{"formula": "ScAuSi", "sg": "Pnma, #62", "xc": "HSE06 hybrid DFT", "calculated band gap [eV]": 0.00}
{"formula": "CaAu2F12", "sg": "P-4m2, #115", "xc": "r2SCAN+rVV10", "formation energy relative to the convex hull [meV atom⁻¹]": 34, "cohesive energy [eV atom⁻¹]": 3.03, "ρ [g/cm³]": 4.70, "formation energy per atom including spin-orbit coupling [eV atom⁻¹]": -1.694}
{"formula": "MoCo3NiSi7", "sg": "Pmm2, #25", "xc": "HSE06 hybrid DFT", "average DOS within approximately ±0.4 eV of the Fermi level [states/eV per atom]": 0.190}
{"formula": "BiCdSe2Br", "sg": "C2/m", "xc": "r2SCAN+rVV10", "Bi 6s PDOS per atom integrated over occupied states": 1.9, "centre of gravity of the occupied Bi 6s states with respect to the top of the valence band [eV]": -10.15, "Bi 6p PDOS per atom integrated over occupied states": 2.3, "Cd 4d PDOS per atom integrated over occupied states": 10, "centre of gravity of the occupied Cd 4d states with respect to the top of the valence band [eV]": -7.95, "Se 4p PDOS per atom integrated over occupied states": 4.7}
{"formula": "RbScC2O6", "sg": "R-3, #148", "xc": "GGA-PBEsol", "lowest q = 0 optical phonon frequency ν_opt (minus sign if imaginary) [cm^-1]": 82.93, "average electronic part of the relative permittivity": 2.939, "long-wavelength index of refraction (isotropic average)": 1.714, "birefringence (ne − no)": -0.277}
{"formula": "CaY2Pt", "sg": "Cmcm, #63", "xc": "r2SCAN meta-GGA", "DOS(EF) [per eV per atom]": 0.91}
{"formula": "VW5Ir6", "sg": "Immm, #71", "xc": "r2SCAN meta-GGA", "second-order elastic constant C44 [GPa]": 229, "second-order elastic constant C55 [GPa]": 301, "second-order elastic constant C66 [GPa]": 231}
{"formula": "yttrium orthoscandate (YScO3)", "sg": "P63cm, #185", "case": "temperature: 300", "expt.": "YScO3 (cubic sesquioxide, Ia-3): thermal conductivity 4.1 W/(m K) (single crystal, undoped)", "xc": "r2SCAN meta-GGA", "c-axis κ_lat at 300 K from first-principles Boltzmann transport (r²SCAN) [W m⁻¹ K⁻¹]": 11.22}